Calculated properties

Q: What does HISS give for In₂GaN₃ [Pm]?
A: The cell volume is 164.5 Å³ and the number of atoms in the cell is 12.

Q: What does r2SCAN meta-GGA give for W₃MoO₁₂ [I4mm]?
A: The unit cell volume is 449.2 Å³ and the number of atoms in the cell is 32.

Q: What does DFT (PBEsol) give for CsK3Au4 [Im-3m]?
A: The volume of the conventional unit cell (16 atoms) is 498.6 Å³.

Q: What does PET-OMAD-S (machine-learned potential) give for MgTlAlTe₄ [I-4]?
A: The unit-cell volume (Z = 2) is 462.2 Å³ and the volume per atom is 33.01 Å³.

Task: estimate the r2SCAN meta-GGA result for Pt₄Zn₃Al [I4/mmm].
Answer: conventional cell volume 226.9 Å³ and number of formula units Z 2

Q: What does DFT (PBEsol) give for TiOsPb [Cmcm]?
A: The cell volume V (12 atoms) is 207.8 Å³.

Q: What does HSE06 hybrid DFT give for Hf3ZrCN3 [P4/mmm]?
A: The unit cell volume (8 atoms) is 95.23 Å³.

Q: What does r2SCAN meta-GGA give for Zr₆CO [R32]?
A: The volume of the unit cell (hexagonal axes, Z = 6) is 892.3 Å³.

Task: estimate the HSE06 hybrid DFT result for NaBiOTe [P4/nmm].
Answer: volume of the unit cell (8 atoms) 178.6 Å³

Task: estimate the r2SCAN meta-GGA result for Rb2NaMnO4 [P21/m].
Answer: volume of the conventional unit cell (16 atoms) 276.3 Å³ and volume per atom 17.27 Å³

Q: What does r²SCAN+U+rVV10 give for RbCaMnI₅ [C2/c]?
A: The cell volume V (32 atoms) is 1392 Å³.

Task: estimate the r²SCAN+SOC result for Mg2TiNbIr2Zn2 [P-4m2].
Answer: unit cell volume (8 atoms) 123.0 Å³ and volume per atom 15.37 Å³

Task: estimate the r2SCAN meta-GGA result for LaIrGeN [P4/nmm].
Answer: unit cell volume (8 atoms) 139.8 Å³

Task: estimate the DFT (PBE) result for CuInW2O8 [P2].
Answer: cell volume V 144.6 Å³, number of atoms in the cell 12 and volume per atom 12.05 Å³

Task: estimate the r²SCAN+D3(BJ)+SOC result for CdZr₃N₄ [I4/mmm].
Answer: unit cell volume 195.7 Å³ and number of atoms in the cell 16

Q: What does r2SCAN meta-GGA give for SrAuSi [P6₃/mmc]?
A: The volume of the conventional unit cell is 147.8 Å³ and the number of formula units Z is 2.

Task: estimate the r²SCAN+rVV10 result for Cs2AgSbSe4 [Fddd].
Answer: cell volume V (Z = 8) 2253 Å³

Task: estimate the GFN1-xTB (tight binding) result for B₂AsP [R3m].
Answer: cell volume (hexagonal axes) 300.2 Å³, number of atoms in the cell 24 and volume per atom 12.51 Å³

Q: What does PET-MAD (a learned potential that was trained on r²SCAN), at its own relaxed structure and not DFT's give for Mn5Si3-type Zr₅Si₃ [P6₃/mcm]?
A: The unit-cell volume is 309.6 Å³ and the number of atoms in the cell is 16.

Q: What does r2SCAN meta-GGA give for CaPtSi [P2₁3]?
A: The cell volume V (Z = 4) is 255.4 Å³.

Task: estimate the PET-OMAD-S (machine-learned potential) result for Sc₃O [P6₃22].
Answer: conventional cell volume 137.2 Å³ and number of atoms in the cell 8

Task: estimate the WC result for PbZn₅S₅Se [P3m1].
Answer: cell volume (12 atoms) 259.5 Å³ and volume per atom 21.63 Å³

Task: estimate the r²SCAN+D4 result for Bi2Al5Se8Br5 [P3m1].
Answer: conventional cell volume 568.4 Å³ and number of formula units Z 1

Task: estimate the r²SCAN+U result for GdCrO₄ zircon.
Answer: cell volume (24 atoms) 326.4 Å³

Q: What does r²SCAN+rVV10 give for Hf2PtS3Se3 [Cm]?
A: The conventional cell volume (Z = 2) is 402.0 Å³.

Task: estimate the r2SCAN meta-GGA result for HfPt₅In₂ [I4/mmm].
Answer: volume of the conventional unit cell 268.3 Å³ and number of formula units Z 2

Task: estimate the DFT (PBEsol) result for Hf₂RuPdP₂ [Cm].
Answer: unit-cell volume 207.4 Å³, number of atoms in the cell 12 and volume per atom 17.28 Å³

Task: estimate the r2SCAN meta-GGA result for BaCaCu₈ [P6/mmm].
Answer: cell volume 187.4 Å³ and number of atoms in the cell 10

Task: estimate the r²SCAN+rVV10 result for hexagonal BN.
Answer: volume of the unit cell 35.54 Å³ and number of formula units Z 2

Q: What does r²SCAN+D3(BJ)-ATM give for Nb₃Sb₂ [R-3m]?
A: The unit cell volume (hexagonal axes) is 634.3 Å³ and the number of formula units Z is 6.

Task: estimate the r²SCAN+D3(BJ) result for RbCs₂P [Fm-3m].
Answer: unit-cell volume (16 atoms) 618.8 Å³ and volume per atom 38.68 Å³

Task: estimate the MACE-MPA-0 (machine-learned potential) result for Sr₃GaNbO₇ [I4mm].
Answer: volume of the unit cell 342.6 Å³ and number of formula units Z 2